tetragonal lithium thioantimonate (Li3SbS4) (space group I-42m); DFT (LDA) (remark: doubtful: it includes the strain energy of another functional's geometry); energy of formation -0.92 eV per atom
NdRhIn5 (space group P4/mmm); DFT (r2SCAN); absorption of a small sphere in water (400 to 700 nm) 14 μm²/μm³; absorption of a small sphere in water (700 to 1350 nm) 5.0 μm²/μm³